hybrid DFT (HSE06) gives the (010) surface of Ca4PNSe (space group Cmcm) (ending in Ca over Ca and PSe, from the bulk band edges) a surface ionization potential of 3.54 eV.

hybrid DFT (HSE06) gives Mn11S11SeSr (space group Cm) a density ρ of 4.17 g/cm³ and an energy relative to competing phases of 79 meV atom⁻¹.

DFT (r2SCAN) predicts that B2Mo2V (space group P4/mbm) has a worst-axis ρ_0λ of 16.5 ×10⁻¹⁶ Ω m².

r2SCAN+rVV10 with HSE06 band edges predicts that the Ru(0001)/1L WS2 contact (remark: this method failed a lab check: a barrier's change between two contacts, against spectra) has a Schottky barrier height for electrons of 0.711 eV and a Schottky barrier height for holes of 1.355 eV.